Calculated properties

Crystal	Symmetry	Functional	Remark	Result
CdIn	#166	r²SCAN	-	ratio of the two largest principal plasma energies (smaller/larger) 1; solar absorption efficiency of a flat surface 8 %; daylight transmittance at a film thickness of 10 nm 17 %; plasmonic figure of merit −ε′/ε″ at 633 nm 3.53; R at 633 nm 92 %; reflectance difference between polarizations at 633 nm 5 points
CaLaY2Te4	P4/mmm	r2SCAN+rVV10	-	ratio of the two largest principal plasma energies (smaller/larger) 1; solar absorption efficiency of a flat surface 54 %; daylight transmittance at a film thickness of 200 nm 8 %; plasmonic figure of merit −ε′/ε″ at 555 nm 0.00; R at 555 nm 8 %; reflectance difference between polarizations at 555 nm 2 points
BaSb₃O₆	#148	r²SCAN	only rough, in a semimetal	ratio of the two largest principal plasma energies (smaller/larger) 0.55
La4Ge2Bi	I-42d	r²SCAN	-	ratio of the two largest principal plasma energies (smaller/larger) 0.68; solar absorption efficiency of a flat surface 55 %; daylight transmittance at a film thickness of 10 nm 32 %; plasmonic figure of merit −ε′/ε″ at 633 nm 0.00; R at 633 nm 41 %; reflectance difference between polarizations at 633 nm 1 points
SnBi8Se	R-3m	r2SCAN+rVV10	-	ratio of the two largest principal plasma energies (smaller/larger) 1; solar absorption efficiency of a flat surface 5 %; daylight transmittance at a film thickness of 10 nm 23 %; plasmonic figure of merit −ε′/ε″ at 633 nm 6.70; R at 633 nm 95 %; reflectance difference between polarizations at 633 nm 1 points
δ-AuSn	-	r²SCAN	-	ratio of the two largest principal plasma energies (smaller/larger) 1; solar absorption efficiency of a flat surface 23 %; plasmonic figure of merit −ε′/ε″ at 1550 nm 0.86; R at 1550 nm 81 %; reflectance difference between polarizations at 1550 nm 1 points